First-principles data

Rb₃LiAg₂Bi₂ (Pm) / HSE06 hybrid DFT / cell volume V (8 atoms): 299.5 Å³
Mn₂NH (R3̄m) / r2SCAN meta-GGA (remark: doubtful) / cell volume V (hexagonal axes): 97.53 Å³ / number of atoms in the cell: 12 / volume per atom: 8.127 Å³
SrTi16V7O40 (P-1) / r²SCAN+U / cell volume V (64 atoms): 700.8 Å³
KNa2SbCl6 (P4/m) / GGA-PBE / cell volume V: 319.7 Å³ / number of formula units Z: 1 / volume per atom: 31.97 Å³